Computed values

[r²SCAN+rVV10] (110)-oriented cubic NiInSb surface in F4̄3m, No. 216, NSP calculation: work function = 4.5 eV
[r²SCAN+rVV10] GaAs(110) (F4̄3m) covered by TaC(100) (Fm3̄m) (remark: this method failed a lab check: work of separation): work of separation = 0.92 J/m²
[DFT-LDA] (110)-oriented tetragonal Ni₂AgAl₃ surface in P4/mmm, No. 123, 10.2 Å thick (remark: doubtful): density of states within about 0.2 eV of the Fermi level = 0.408 states/eV per atom
[DFT (PBEsol)] tetragonal K₂PdBr₄ in I4/mmm, No. 139: static dielectric constant = 6
[r2SCAN meta-GGA] tetragonal Rh₄Cu₅ in I4/mmm, No. 139: absorption of a small sphere in water (400 to 700 nm) = 13 μm²/μm³, absorption of a small sphere in water (700 to 1350 nm) = 3.0 μm²/μm³
[r2SCAN meta-GGA] tetragonal SmGdO₂Cl₂ in P4mm, No. 99: volume = 18 Å³/atom
[PET-OMAD-S (machine-learned potential)] Nb6SnIr in Pm-3: formation energy = -0.3 eV/atom
[r²SCAN shifted to the HSE06 gap] trigonal Cs₂Ce(PO₄)₂ in P3̄m1, No. 164: refractive index at 589 nm (across c) = 1.75, refractive index at 589 nm (along c) = 1.73
[r2SCAN meta-GGA] tetragonal AgAu₂O₄ in I4₁/a, No. 88, temperature: 600 K: frequency below which heat is carried (50%) = 51 cm-1, frequency below which heat is carried (90%) = 144 cm-1
[r2SCAN meta-GGA] rhombohedral Y₂RuAl₃ in R3̄m, No. 166: unscreened plasma energy of free electrons = 4.01 eV, least unscreened plasma energy over polarisations = 3.89 eV, lowest plasmon = 15.65 eV, plasmonic quality −ε1/ε2 at 633 nm = 0.30, sunlight absorbed by an opaque piece = 41 %, daylight through a 10 nm film = 31 %
[r²SCAN+rVV10] orthorhombic FrPdH in Cmcm, No. 63: volume = 27 Å³/atom
[HSE06+D3] monoclinic Hf₄ZrSe₁₀ in C2/m, No. 12, isolated sheet, 2-layer slab: surface ionization energy = 6.1 eV
[r2SCAN meta-GGA] (001)-oriented monoclinic SrPO₃F surface in P2₁/c, No. 14, outermost layer O, subsurface OF: outer atoms move out from slab middle (O) = -0.10 Å
[r2SCAN meta-GGA] beta-Sn, +1.5% uniaxial deformation along [100], cell otherwise fixed: mean distance to the nearest neighbour = 3.062 Å, shortest distance from Sn to its first shell of neighbours = 3.062 Å, longest distance from Sn to its first shell of neighbours = 3.206 Å
[SevenNet-0 (machine-learned potential)] MoReS2Te2 in Imm2, -0.8% biaxial strain in the (001) plane: energy relative to the unstrained cell = 0.417 meV/atom, mean in-plane stress, positive in tension = -0.352 GPa
[r2SCAN meta-GGA] LiCdPO4 in Pna21: highest phonon frequency = 1156 cm-1, highest longitudinal phonon frequency at gamma = 1156 cm-1, mean phonon frequency = 436 cm-1, Debye temperature of the mean phonon frequency = 837 K, widest phonon gap = 295 cm-1, zero point energy = 81.1 meV/atom